DFT (r2SCAN) predicts that YCdAl2 (P4/mmm, No. 123) has a total spin moment per formula unit of 0.00 μB.
DFT (r2SCAN) gives Fe3Co4 (R3, No. 146) a total spin moment of 15.46 μB per formula unit.
hybrid DFT (HSE06) gives γ-iron(II) orthosilicate (Fd-3m, No. 227) a total moment μ_tot of 0.00 μB per formula unit.
HSEsol predicts that K7AgCa8Bi8Cl48 (P-3) has a total magnetic moment of 0.00 μB per formula unit.
DFT (r2SCAN) predicts that NdNiSb (P4/nmm) (remark: 4f moments left out) has a total magnetic moment of 0.00 μB/formula unit.
r²SCAN+rVV10 predicts that Cu3AsS4 (Pmn21) has a total spin moment of 0.00 μB/formula unit.
r²SCAN+U predicts that MnSb2O6Se (C2/c, No. 15) has a magnetic moment of 0.00 μB/formula unit.
DFT (r2SCAN) predicts that Co3Au5Ga4 (P4/mmm, No. 123) has a net moment m per formula unit of 1.01 μB.
MS2 predicts that cadmium thiochromite thiospinel has a total magnetic moment of 6.00 μB per formula unit.
DFT (r2SCAN) gives Ti2FeNiSb2 (R3m, No. 160) a magnetic moment of 0.00 μB/formula unit.
DFT (r2SCAN) gives BaZn3Sn (I4mm, No. 107) a magnetic moment of 0.00 μB/formula unit.
DFT (r2SCAN) gives Ni4Pd3Al (Fmmm, No. 69) (remark: another spin order may be lower) a net moment m per formula unit of 2.87 μB.
rMS-RPBEl predicts that Gd2NiZn3 (Pmm2, No. 25) (remark: another spin order may be lower) has a net moment m per formula unit of 14.96 μB.
r²SCAN+rVV10 gives Hg5Br2 (C2/c, No. 15) a total magnetic moment of 0.00 μB per formula unit.
DFT (r2SCAN) predicts that Cu5Si (R32) has a net magnetic moment of 0.00 μB per formula unit.
hybrid DFT (HSE06) gives TiNi4 (R-3m) (remark: doubtful: the cell isn't fully relaxed; another spin order may be lower) a total magnetic moment per formula unit of 3.34 μB.
DFT (r2SCAN) predicts that GeIrO3 (P-1, No. 2) (remark: the magnetic order is undecided) has a magnetic moment per formula unit of 0.01 μB.
DFT-PBE predicts that AlVN2H (P-6m2, No. 187) (remark: another spin order may be lower) has a net moment m per formula unit of 0.74 μB.
DFT-PBE gives YbBeSi (P6_3/mmc, No. 194) a magnetic moment per formula unit of 0.00 μB.
r²SCAN+rVV10 predicts that Cs2Na2Bi (R-3m, No. 166) (remark: the magnetic order is undecided) has a net magnetic moment of 0.00 μB per formula unit.
HSE06+D3 gives RaCd2Sb2 (Pnma, No. 62) a total spin moment of 0.00 μB/formula unit.
DFT (r2SCAN) predicts that ScCrSi (P4/nmm) has a total spin moment of 0.00 μB per formula unit.
DFT (r2SCAN) predicts that Nd2SiO5 (C2/c) (remark: 4f moments left out) has a total spin moment of 0.00 μB per formula unit.
DFT (r2SCAN) predicts that LiCa3GaAs2S2 (P2/m, No. 10) has a net magnetic moment of 0.00 μB/formula unit.